{"compound": "TiSnF6", "space_group": "C2/c, monoclinic", "system": "positive charge carriers (holes)", "method": "HSE06 with spin–orbit coupling", "S at carrier concentration 1e+18 cm⁻³ and T = 300 K [μV/K]": 629, "S at carrier concentration 1e+19 cm⁻³ and T = 300 K [μV/K]": 432, "S at carrier concentration 1e+20 cm⁻³ and T = 300 K [μV/K]": 243, "S at carrier concentration 1e+21 cm⁻³ and T = 300 K [μV/K]": 89}
{"compound": "ordered Na0.5Li0.5H", "space_group": "P4/mmm, tetragonal", "method": "PBEsol", "theoretical electronic band gap [eV]": 3.50}